CdMoN2 (No. 194) by r²SCAN => heat of formation -0.2 eV per atom
ScTiCoRu (F-43m) by r²SCAN => ratio of absorption cross-section to particle volume for a small sphere suspended in water at wavelengths of 400 to 700 nm 9.1 μm²/μm³, ratio of absorption cross-section to particle volume for a small sphere suspended in water at wavelengths of 700 to 1350 nm 4.7 μm²/μm³
cadmium orthostannate (No. 55) by r²SCAN => electronic part of the relative permittivity at the r²SCAN level 4.72
Fe2MnAl (P4mm) by r²SCAN => R at λ = 450 nm 53 %, R at λ = 550 nm 55 %, R at λ = 633 nm 54 %, R at λ = 650 nm 54 %
EuCo2Si2 (No. 139) by r²SCAN => wavelength of the reflectance dip 420 nm, reflectivity at the dip 38 %
struvite-type RbMgPO4·6H2O by HSE => optical permittivity ε_opt 2.22, optical refractive index 1.49, linear birefringence 0.004, reflectance in the transparent region below the gap 0.039, electronic polarizability volume 15.9 Å³ per formula unit
Sc4Ru3Ag (No. 123) by r²SCAN => shortest Sc–Ru bond length 2.76 Å, shortest Sc–Ag bond length 2.85 Å
C4H5BrN2S (No. 29) by r2SCAN+rVV10 => avg. Bader charge (C) 0.43 e, avg. Bader charge (H) 0.30 e, avg. Bader charge (N) -1.34 e, avg. Bader charge (S) 0.12 e, avg. Bader charge (Br) -0.71 e